First-principles data

[r2SCAN+SOC] copper rhodium selenide (Cu2RhSe4) (space group P2/m), Br substituting for Se (Br_Se) (next to 2 Cu and 2 Rh), 1 out of 16 (remark: doubtful: it includes the strain energy of another functional's geometry): substitution energy E_sub = -0.3 eV
[PBEsol] lithium osmium hydride (Li4OsH6) (space group R-3c), Rh substituting for Os (Rh_Os), 1 out of 4: substitution energy E_sub = 0.4 eV
[PET-MAD-S 1.6 (machine-learned potential)] Al2B4PAs5 (space group Cm), Sb substituting for As (Sb_As) (site 3 of 5), 1 out of 15: substitution energy E_sub = 0.9 eV
[r2SCAN+rVV10] SiGe (space group P-4m2), Sb substituting for Ge (Sb_Ge) (next to 4 Si), 1 out of 32 (remark: doubtful: it includes the strain energy of another functional's geometry): substitution energy E_sub = 1.0 eV
[r2SCAN] Zn6SeTe5 (space group Cm), Au substituting for Zn (site 3 of 6), 1 in 18: substitution energy E_sub = 1.8 eV
[PBEsol] Sc5Co2Te (space group Fmmm), Ta substituting for Sc (4-fold site), 1 in 20: substitution energy E_sub = 0.3 eV
[rev-vdW-DF2] indium gallium selenide (In3GaSe4) (space group P3m1), Pb substituting for Ga (Pb_Ga), 1 out of 4: substitution energy E_sub = 1.1 eV
[HSE06] β-Ga2Se3 (space group Cc), Bi substituting for Se (site 2 of 3), 1 in 30 (remark: doubtful: it includes the strain energy of another functional's geometry): substitution energy E_sub = 2.2 eV
[mBEEF] chalcopyrite cadmium tin arsenide, Te substituting for Sn (Te_Sn), 1 out of 8 (remark: doubtful: it includes the strain energy of another functional's geometry): substitution energy E_sub = 1.9 eV
[PET-OMat-S (machine-learned potential)] tantalum platinum selenide (TaPt3Se8) (space group P-3m1), P substituting for Se (P_Se) (site 2 of 4), 1 out of 24 (remark: doubtful: it includes the strain energy of another functional's geometry): substitution energy E_sub = 0.6 eV
[PBEsol] La5Zn3 (space group P4/mmm), Ga substituting for Zn (site 1 of 2), 1 in 12 (remark: doubtful): substitution energy E_sub = -0.6 eV
[r2SCAN+SOC] Sc-Zr compound Sc4Zr (space group C2/m), Hf substituting for Sc (Hf_Sc), 1 out of 24 (remark: doubtful: it includes the strain energy of another functional's geometry): substitution energy E_sub = 0.1 eV
[PBEsol] rhombohedral BTO, Br substituting for O (Br_O), 1 out of 21: substitution energy E_sub = 4.6 eV
[HSE06] InSrB2O6 (space group R-3), Sn substituting for In (Sn_In), 1 out of 4: substitution energy E_sub = -2.7 eV
[LDA] cesium lithium bromide (Cs2Li3Br5) (space group C2/m), S substituting for Br (S_Br) (4-fold site), 1 out of 15 (remark: doubtful: it includes the strain energy of another functional's geometry): substitution energy E_sub = 3.1 eV
[r2SCAN] B2 RuTi, As substituting for Ru (As_Ru), 1 out of 16: substitution energy E_sub = 1.5 eV